Computed values

| compound | space group | method | result |
|---|---|---|---|
| FeAuSb4 | P2/m | DFT-r2SCAN | energy above hull 35 meV/atom; cohesive energy 3.04 eV/atom; states at Fermi level 0.33 per eV per atom; unenhanced Sommerfeld coefficient 4.62 mJ/(mol K²); density 8.62 g/cm³; formation energy with spin-orbit coupling -0.003 eV/atom |
| Cu12ZnGa3 | P4/mmm | DFT-r2SCAN | energy above hull 7 meV/atom; cohesive energy 3.64 eV/atom; states at Fermi level 0.31 per eV per atom; unenhanced Sommerfeld coefficient 11.5 mJ/(mol K²); density 8.91 g/cm³ |
| ZrZn4 | Fm-3m | DFT-r2SCAN | energy above hull 0.0 meV/atom; cohesive energy 2.60 eV/atom; states at Fermi level 0.23 per eV per atom; unenhanced Sommerfeld coefficient 2.75 mJ/(mol K²); density 7.54 g/cm³ |
| Sc3RhInGa2Ge2 | Amm2 | DFT-r2SCAN | energy above hull 20 meV/atom; cohesive energy 4.49 eV/atom; states at Fermi level 0.28 per eV per atom; unenhanced Sommerfeld coefficient 6.03 mJ/(mol K²); density 6.51 g/cm³ |